DFT results

We ran PBEsol, at 300 K with vibrations, on the crystal relaxed again in that on LaRu4Sb12 [Im-3] and found that its unit-cell volume (34 atoms) is 802.7 Å³. When Ba$_{2}$SrTi$_{3}$O$_{9}$ [No. 164] is calculated with DFT (PBE), the unit cell volume (15 atoms) is 190.9 Å³. We ran GAM on Y$_{2}$Ag$_{2}$Sn [No. 10] (remark: doubtful: it relaxed to a cell whose proportions differ from the given one's by over 8%) and found that its unit cell volume is 122.8 Å³ and its number of atoms in the cell is 5. When Ta2Mo2O11 [R-3m] is calculated with r2SCAN meta-GGA, the volume of the unit cell (hexagonal axes) is 707.9 Å³ and the number of atoms in the cell is 45.